Calculated properties

r2SCAN+U gives CaMn(PO4)2 (P-3) (remark: has imaginary modes; without LO-TO splitting) a highest zone-center phonon of 1164 cm-1.
r²SCAN predicts that Mg4As2O (I4/mmm, tetragonal) has a lowest optical phonon at the zone centre (negative if imaginary) of 125.2 cm⁻¹.
r²SCAN gives Sc5HfAl2 (Pbam, orthorhombic) a magnetisation of 0.24 T and a spin polarisation at Fermi level of 26 %.
r²SCAN predicts that SrMg6Ag2 (P4/mmm, tetragonal) has an interband ε2 (3 eV) of 2.7 and an interband ε2 (5 eV) of 1.1.
r²SCAN predicts that SrMgIr2Si (P4/nmm, tetragonal) has a colour CIELAB (L*) of 78, a colour CIELAB (a*) of -2, a colour CIELAB (b*) of 4 and a colour CIELAB (C*) of 5.
r²SCAN predicts that PbAc3Ga5O14 (P321) has a rms displacement along one axis at 298 K (Pb) of 0.073 Å, a rms displacement along one axis at 298 K (Ga) of 0.078 Å, a rms displacement along one axis at 298 K (Ac) of 0.079 Å and a rms displacement along one axis at 298 K (O) of 0.104 Å.
r2SCAN+U+rVV10 predicts that Bi2FePdO6 (P-1, triclinic) has a volume of 12.4 Å³/atom.
HSE gives a Ti-site vacancy (V_Ti) in antiferrodistortive STO (remark: sensitive to the host's soft mode; the perfect host can distort, which the reference lacks; the host may rearrange around v_Ti(0); v_Ti can rearrange into a lower defect) a transition level above valence band (0/-4) of 1.24 eV and a transition level below conduction band (0/-4) of 2.15 eV.
SevenNet-0 (machine-learned potential) gives Mo2Ru3IrCo2 (Pmm2, orthorhombic) a lowest optical phonon at the zone centre (negative if imaginary) of 57.58 cm⁻¹.
r²SCAN predicts that Mg3RhZn8 (R3m, rhombohedral) has an absorption of a small sphere in water (400 to 700 nm) of 9.8 μm²/μm³ and an absorption of a small sphere in water (700 to 1350 nm) of 3.1 μm²/μm³.
MS-PBEl predicts that Ga2AlB2P5 (Cm, monoclinic) has a volume of 16.7 Å³/atom.
r2SCAN + spin-orbit coupling gives holes in C4H5LiO2 (C2/c, monoclinic) a Seebeck coefficient at 300 K (doping 1e+18 per cm³) of 618 μV/K, a Seebeck coefficient at 300 K (doping 1e+19 per cm³) of 420 μV/K and a Seebeck coefficient at 300 K (doping 1e+20 per cm³) of 228 μV/K.